Simulation summary

At the r2SCAN with HSE06 band edges level, a magnesium-for-lanthanum substitution (MgLa) in La₃YO₆ (R3̄) (in the growth that favours it most) shows a formation energy with Fermi level in mid gap of 1.41 eV.
At the r2SCAN with HSE06 band edges level, a nickel-for-scandium substitution (NiSc) in Y₃ScO₆ (Ia3̄) (in the growth that favours it most) shows a formation energy with Fermi level in mid gap of 0.90 eV.
At the r2SCAN+rVV10 with HSE06 band edges level, a tin-for-indium substitution (SnIn) in BaIn₂Se₄ (Fddd) (site 32h at 0.12 0.26 0.75, in the growth that favours it most) shows a formation energy with Fermi level in mid gap of 0.16 eV.
At the r2SCAN with HSE06 band edges level, P on Si's site in Cu2CdSiSe2S2 (C2) (in the growth that favours it most) shows a formation energy with Fermi level in mid gap of 2.01 eV.
At the r2SCAN with HSE06 band edges level, Na on Sr's site in Li4SrP2 (R-3m) (in the growth that favours it most) shows a formation energy with Fermi level in mid gap of 0.18 eV.
At the r2SCAN with HSE06 band edges level, an aluminum-for-tin substitution (AlSn) in SrSnS₃ (Pnma) (in the growth that favours it most) shows a formation energy with Fermi level in mid gap of 1.02 eV.
At the r2SCAN+rVV10 with HSE06 band edges level, a germanium vacancy defect (VGe) in Cd₂GeSiAs₄ (I4̄) (in the growth that favours it most) (remark: further charges may be stable) shows a formation energy with Fermi level in mid gap of 1.88 eV.
According to r2SCAN with HSE06 band edges, a magnesium-for-sodium substitution (MgNa) in Na₂Ga₂GeO₆ (C2/m) (in the growth that favours it most) (remark: further charges may be stable) has a formation energy with Fermi level in mid gap of 0.62 eV.
At the r2SCAN with HSE06 band edges level, a fluorine-for-oxygen substitution (FO) in Zn₄B₆O₁₃ (I4̄3m) (site 24g at 0.14 0.14 0.42, in the growth that favours it most) shows a formation energy with Fermi level in mid gap of 0.05 eV.
At the r2SCAN+rVV10 with HSE06 band edges level, a niobium-for-molybdenum substitution (NbMo) in MoSeS (P6̄m2) (site 1a at 0 0 0, in the growth that favours it most) (remark: further charges may be stable) shows a formation energy with Fermi level in mid gap of -0.35 eV.
According to r2SCAN with HSE06 band edges, a carbon-for-nitrogen substitution (CN) in gamma-Ge₃N₄ (in equilibrium with the phases into which the crystal would decompose) has a formation energy with Fermi level in mid gap of 2.96 eV.
At the r2SCAN with HSE06 band edges level, a silicon-for-boron substitution (SiB) in calcite-type ScBO₃ (in the growth that favours it most) shows a formation energy with Fermi level in mid gap of 1.28 eV.
At the r2SCAN with HSE06 band edges level, a chlorine-for-oxygen substitution (ClO) in HfAs₈O₁₈ (C2/c) (site 8f at 0.2 0.44 0.56, in the growth that favours it most) shows a formation energy with Fermi level in mid gap of 1.92 eV.
According to r2SCAN with HSE06 band edges, a Tb antisite on the Ti site in tetragonal Tb2Ti2O5S2 (No. 139) (at the chemical potential limit most favorable to the defect) has a formation energy with Fermi level in mid gap of 1.30 eV.
According to r2SCAN with HSE06 band edges, a magnesium-for-aluminum substitution (MgAl) in ScAlTeO₆ (P3̄1c) (in the growth that favours it most) (remark: further charges may be stable) has a formation energy with Fermi level in mid gap of 0.54 eV.
At the r2SCAN with HSE06 band edges level, Bi on In's site in bixbyite In2O3 (Ia-3) (site 24d at 0.28 0 0.25, in the growth that favours it most) (remark: further charges may be stable) shows a formation energy with Fermi level in mid gap of -0.21 eV.
At the r2SCAN with HSE06 band edges level, a sulfur-on-gallium antisite (SGa) in Cu₂GaBS₄ (I4̄) (in the growth that favours it most) (remark: further charges may be stable) shows a formation energy with Fermi level in mid gap of 2.45 eV.
At the r2SCAN+rVV10 with HSE06 band edges level, a lead-for-bismuth substitution (PbBi) in TlBiTe₂ (R3̄m) (in the growth that favours it most) shows a formation energy with Fermi level in mid gap of -0.14 eV.
At the r2SCAN with HSE06 band edges level, a sulfur vacancy defect (VS) in Zn₃BeS₄ (I4̄2m) (in the growth that favours it most) (remark: further charges may be stable) shows a formation energy with Fermi level in mid gap of 1.85 eV.
At the r2SCAN with HSE06 band edges level, B vacancy in PKU-5 (Al4B6O15) (site 9b at 0.18 0.04 0.31, in the growth that favours it most) shows a formation energy with Fermi level in mid gap of 3.72 eV.
At the r2SCAN+rVV10 with HSE06 band edges level, a cadmium-on-magnesium antisite (CdMg) in Mg₂Cd₃Se₅ (I4̄m2) (in the growth that favours it most) shows a formation energy with Fermi level in mid gap of -0.01 eV.
At the r2SCAN with HSE06 band edges level, copper in an interstitial position (Cuᵢ) in monoclinic Ag₂CO₃ (in equilibrium with the phases into which the crystal would decompose) shows a formation energy with Fermi level in mid gap of 1.88 eV.
At the r2SCAN+rVV10 with HSE06 band edges level, a bismuth vacancy defect (VBi) in LaBi₃Se₆ (P2₁/m) (site 2e at 0.34 0.25 0.44, in the growth that favours it most) (remark: further charges may be stable) shows a formation energy with Fermi level in mid gap of 1.28 eV.
According to r2SCAN with HSE06 band edges, a molybdenum-for-titanium substitution (MoTi) in anatase TiO₂ (in the growth that favours it most) (remark: further charges may be stable) has a formation energy with Fermi level in mid gap of -1.63 eV.